According to HSE, Sc4GeBiTe2 in P2/m, monoclinic has a computed band gap of 0.00 eV.

At the r²SCAN level, Ca3GaAlGe2 in Imm2 shows an elastic constant (C11) of 136 GPa, an elastic constant (C12) of 17.9 GPa, an elastic constant (C13) of 25.7 GPa, an elastic constant (C22) of 87.0 GPa, an elastic constant (C23) of 23.5 GPa and an elastic constant (C33) of 119 GPa.

According to r²SCAN, La3Th4Ga3 in P4/mbm, tetragonal has a volume of 30.0 Å³/atom.

According to r²SCAN, Sr(OH)Cl in P63mc has a largest longitudinal e of 0.40 C/m², a largest longitudinal d of 9.1 pC/N, a largest shear d of 14.1 pC/N, a size of hydrostatic d of 2.1 pC/N, a largest longitudinal g of 170 mV m/N and a largest thickness coupling k2 of 5.0 %.

According to r²SCAN, RbCdSbF6 in P3, trigonal has an electron effective mass of 2.10 m_e.

According to r²SCAN, Ca5MgCu4 in C2/m, monoclinic has an interband ε2 (3 eV) of 3.2 and an interband ε2 (5 eV) of 2.9.

At the r²SCAN level, Mg2IrGa6 in P-3m1 shows a states at the Fermi level of 0.27 per eV per atom.

According to r²SCAN, V5Sb4 in I4/m has a mean linear thermal expansion (100 K) of 7.3 ppm/K, a mean linear thermal expansion (200 K) of 10.5 ppm/K, a mean linear thermal expansion (300 K) of 11.3 ppm/K, a mean linear thermal expansion (400 K) of 11.6 ppm/K, a mean linear thermal expansion (500 K) of 11.7 ppm/K and a mean linear thermal expansion (700 K) of 11.7 ppm/K.